First-principles data

intermetallic Sr₃Pd₇Au₂ (space group R3̄m, no. 166) was studied in r2SCAN, where its lightness in the CIE L*a*b* color space equals 80, its CIE a* equals 0.00, its CIELAB b* equals 6 and its C* value in CIELAB color space equals 6. Within r2SCAN, intermetallic TiTa₂Nb₃ (space group C2/m, no. 12) is found to have a lightness in the CIE L*a*b* color space of 75, a CIE a* of 6, a CIELAB b* of -2 and a C* value in CIELAB color space of 6. LaTaSe3 (space group C2/m) was studied in r2SCAN, where its lightness in the CIE L*a*b* color space equals 63, its CIE a* equals -2, its CIELAB b* equals -1 and its C* value in CIELAB color space equals 2. Ni2HfSn (space group P63/mmc) was studied in r2SCAN, where its lightness in the CIE L*a*b* color space equals 73, its CIE a* equals 1, its CIELAB b* equals 0.00 and its C* value in CIELAB color space equals 1. Within r2SCAN, Cu₁₅Ga₄Si (copper gallium silicide) (space group P4/mmm, no. 123) is found to have a lightness in the CIE L*a*b* color space of 86, a CIE a* of -3, a CIELAB b* of 6 and a C* value in CIELAB color space of 7. Within r2SCAN, ScMgRh (space group I4mm) is found to have a lightness in the CIE L*a*b* color space of 73, a CIE a* of 1, a CIELAB b* of 4 and a C* value in CIELAB color space of 4. YFePd6 (space group P4/mmm) was studied in r2SCAN, where its lightness in the CIE L*a*b* color space equals 77, its CIE a* equals 0.00, its CIELAB b* equals -6 and its C* value in CIELAB color space equals 6. ZrIrGe2 (space group Immm) was studied in r2SCAN, where its lightness in the CIE L*a*b* color space equals 76, its CIE a* equals 0.00, its CIELAB b* equals 1 and its C* value in CIELAB color space equals 1. Hf₃ZrC₂Sb₂ (space group P3m1, no. 156) was studied in r2SCAN, where its lightness in the CIE L*a*b* color space equals 78, its CIE a* equals 4, its CIELAB b* equals 10 and its C* value in CIELAB color space equals 10. Within r2SCAN, intermetallic LaMg₁₆Al₁₂ (space group I4̄3m, no. 217) is found to have a lightness in the CIE L*a*b* color space of 91, a CIE a* of 0.00, a CIELAB b* of 0.00 and a C* value in CIELAB color space of 0.00. Within r2SCAN, intermetallic Mo₂Zn₉Ga₃ (space group P3̄m1, no. 164) is found to have a lightness in the CIE L*a*b* color space of 70, a CIE a* of 1, a CIELAB b* of -9 and a C* value in CIELAB color space of 9. intermetallic Hf₄Zr₃ (space group P6₃/m, no. 176) was studied in r2SCAN, where its lightness in the CIE L*a*b* color space equals 82, its CIE a* equals -3, its CIELAB b* equals 1 and its C* value in CIELAB color space equals 3. Within r2SCAN+rVV10, La6SiAs2Se3 (space group C2/m) is found to have a lightness in the CIE L*a*b* color space of 58, a CIE a* of -3, a CIELAB b* of -6 and a C* value in CIELAB color space of 7. Within r2SCAN, Ba₂LaF₈ (barium lanthanum fluoride) (space group Immm, no. 71) is found to have a lightness in the CIE L*a*b* color space of 21, a CIE a* of 5, a CIELAB b* of 0.00 and a C* value in CIELAB color space of 5. Within r2SCAN, intermetallic BaLa₃Mg₄ (space group Pmmm, no. 47) is found to have a lightness in the CIE L*a*b* color space of 80, a CIE a* of -2, a CIELAB b* of 4 and a C* value in CIELAB color space of 5. Within r2SCAN, Mg2Pd4AuBi (space group R-3m) is found to have a lightness in the CIE L*a*b* color space of 77, a CIE a* of 3, a CIELAB b* of 4 and a C* value in CIELAB color space of 5.